Computed values

We ran MS2 on TiSiC2 (#156) and found that its directionally averaged hole effective mass (harmonic mean) is 0.418 mₑ.

We ran Boltzmann equation in PET-MAD (on a structure that the potential relaxed and DFT didn't) on PbBi2Te4 (R-3m) (temperature: 300) and found that its thermal-conductivity-weighted median phonon mean free path at 300 K from the BTE with a machine-learning interatomic potential is 19.8 nm.

We ran r²SCAN on La2CuGaO6 (#14) and found that its E_f is -2.6 eV/atom.

We ran PBE on La2ScMg (#225) and found that its magnetization M is 0.0 Bohr magnetons per atom.

We ran PBEsol on wurtzite ZnO (#186) (biaxially strained by -1% in the (0001) plane) and found that its elastic tensor component C33 is 236.1 GPa, its elastic tensor component C44 is 33.38 GPa, its strain energy per atom is 2.073 meV per atom, its average in-plane stress (tensile positive) is -2.126 GPa, its Hill-averaged Poisson ratio is 0.384 and its aggregate compressional wave velocity VP is 5.946 km s⁻¹. When unstrained ZnO (P63mc) is measured, the C33 is 210.6 GPa (single crystal), the C44 is 42.3 GPa (single crystal) and the longitudinal speed of sound is 6.33 km/s. When unstrained ZnO (wurtzite, P63mc) is measured, the Poisson's ratio is 0.353 (single crystal, 298 K, Hill average from single-crystal constants, ultrasonic pulse).

We ran PBEsol on YAlN2 (#156) and found that its lowest zone-center optical phonon frequency (negative if imaginary) is 169.9 cm-1, its mean high-frequency relative permittivity is 6.256, its orientation-averaged linear thermal expansion coefficient αL(300 K) is 4.818 ×10⁻⁶ K⁻¹, its linear thermal expansion coefficient perpendicular to the c axis at 300 K is 7.667 ×10⁻⁶ K⁻¹, its linear expansion coefficient α∥c at 300 K is -0.882 ×10⁻⁶ K⁻¹ and its Grüneisen parameter at 300 K is 0.913.

When L12 Pt3In is calculated with PBEsol, the bulk resistivity at room temperature is 20 uOhm cm.

When 2H-BaMnO3 (#194) is calculated with r²SCAN+U, the density ρ is 5.83 g/cm3 and the energy above the lowest-energy combination of other phases is -26 meV per atom. When BaMnO3 (β, hexagonal, P63/mmc) is measured, the density is 6.07 g/cm³ (pycnometry).

We ran r²SCAN on BaAuI3 (Cm) and found that its V/N is 46 Å3/atom.

We ran PBE0@PBE on an atomically thin sheet of Bi2Sb2SeS5 (remark: doubtful) and found that its ionization potential is 6.7 eV.

When Cs2TaNbO6 (#25) is calculated with WC (remark: doubtful), the me* is 0.49 mₑ.

We ran r²SCAN on PbCaSn2O6 (#121) and found that its me* is 0.39 mₑ.

We ran PBEsol, harmonic on YAgSe2 (#156) (element: Ag) and found that its lowest zone-centre optic phonon wavenumber calculated with PBEsol (negative when imaginary) is 63 cm-1, its PBEsol wavenumber of the highest mode at q = 0 with no LO-TO correction is 208 cm-1, its lowest phonon frequency at cell-doubling q-points (PBEsol, negative if imaginary) is 18 cm-1, its PBEsol frequency of the most unstable phonon mode (negative, or 0 if no mode is unstable) is 0 cm-1, its highest phonon frequency calculated with PBEsol is 230 cm-1 and its centroid of the PBEsol phonon density of states is 122 cm-1.

We ran r²SCAN on TiCrAs (I4/mmm) and found that its density ρ is 6.43 g/cm3, its energy above the lowest-energy combination of other phases is 80 meV per atom, its E_coh is 4.31 eV/atom and its N(EF) is 0.77 per eV per atom.

When As2S3 (#5) is calculated with HSE06, the computed band gap is 2.1 eV. Measurements on As2S3 (amorphous) find a band gap of 2.4 eV.

When a sheet of MoW2S6 (Cm) (2 layers) is calculated with r²SCAN+D3(BJ), the cleavage energy Ecl is 0.5 J m⁻².